Computed values

[HSE06 with spin–orbit coupling] Pu2C3-type Y2C3, mobile holes (h⁺): Seebeck coefficient S at T = 300 K and doping concentration 1e+18 cm⁻³ = -11 μV K⁻¹, Seebeck coefficient S at T = 300 K and doping concentration 1e+19 cm⁻³ = -10 μV K⁻¹, Seebeck coefficient S at T = 300 K and doping concentration 1e+20 cm⁻³ = -4 μV K⁻¹, Seebeck coefficient S at T = 300 K and doping concentration 1e+21 cm⁻³ = 39 μV K⁻¹
[r²SCAN] GeSi3O8 in P3_221, No. 154, at 300 kelvin: κL = 4.5 W/(m K), κL (isotopically pure) = 4.5 W/(m K), lattice thermal conductivity at a grain size of 100 nm = 3.1 W/(m K), phonon thermal diffusivity = 2.3 mm²/s, isochoric volumetric heat capacity = 1.99 MJ/(m³ K), heat-capacity-weighted phonon–phonon linewidth in per cent of frequency = 1.7
[r2SCAN+U] Ca2MnWO6 in P21/c, at 600 K: κL = 2.2 W/(m K), κL (isotopically pure) = 2.2 W/(m K), lattice thermal conductivity at a grain size of 100 nm = 2.0 W/(m K), phonon thermal diffusivity = 0.67 mm²/s, isochoric volumetric heat capacity = 3.22 MJ/(m³ K), heat-capacity-weighted phonon–phonon linewidth in per cent of frequency = 6.6
[HSE06+D3] Mg3Sn2ZnO6 in P4mm, at 3 GPa: calculated smallest direct gap = 2.599 eV
[r²SCAN] Fe2CoGe in F-43m, dilute Ru solute (remark: it replaces Fe): dissolution enthalpy under solute-saturated conditions = 0.27 eV, solute relaxation volume = 3.8 Å³ per solute atom, μ_solute = 0.1 μB
[r²SCAN] Mg2In5Ga2 in P-1, No. 2: mean atomic volume = 23.8 Å³ per atom
[SOGGA] CoIr6Al in P4/mmm, No. 123, in the unit cell of CoCu6Al: average DOS within approximately ±0.4 eV of the Fermi level = 0.627 states/eV per atom
[HISS] Cd3Y4Fe2 in P2/m, No. 10, nonmagnetic calculation: average DOS within approximately ±0.4 eV of the Fermi level = 0.466 states/eV per atom
[r²SCAN] Nb4C2AsP in P-6m2, No. 187: ΔHf = -0.82 eV per atom
[HSE] hexagonal elpasolite Cs2NaGaF6: high-frequency dielectric constant = 2.17, refractive index = 1.47, linear birefringence = 0.006, reflectance in the transparent region below the gap = 0.037, αel = 11.3 Å³ per formula unit
[r2SCAN+rVV10 shifted to the HSE06 gap] CdAu2Br4 in I-42m: long-wavelength refractive index = 2.19, high-frequency dielectric constant = 4.79, optical constant n at 589 nm = 2.35, optical birefringence (λ → ∞) = 0.052, birefringence value (Δn) at λ = 589 nm = 0.114, energy at which direct absorption first reaches 1 per micrometre = 1.69 eV
[r²SCAN] cattierite (CoS2): site-resolved magnetic moment (Co) = 1.05 μB; vs experiment: ordered moment 0.9 μB (pyrite type, for Co, neutron diffraction and NMR)
[GGA-PBEsol] Zn2AlGaP2O2 in Pc, No. 7 (remark: doubtful): total (electronic + ionic) dielectric constant = 13.2
[r²SCAN] LaSc2Ru in P4/mmm, No. 123: principal component of the electric field gradient at the lanthanum site = -18.3 ×10²¹ V/m², EFG asymmetry parameter η at the La site = 0.00, absolute value of the nuclear quadrupole coupling constant of lanthanum = 91.2 MHz, highest NQR transition frequency for La = 19.5 MHz, principal component of the electric field gradient at the scandium site = 0.14 ×10²¹ V/m², EFG asymmetry parameter η at the Sc site = 0.00
[r2SCAN+U] FeCr(PO4)2 in P2_1/m, No. 11: closest P–O contact distance = 1.51 Å, closest Fe–O contact distance = 1.91 Å, closest Cr–O contact distance = 1.93 Å
[GGA-PBEsol] Ta2RuRh in Fm-3m (remark: doubtful: the cell is unstable against strain in DFT): C11 = 118.4 GPa, C12 = 332.2 GPa, C44 = 69.64 GPa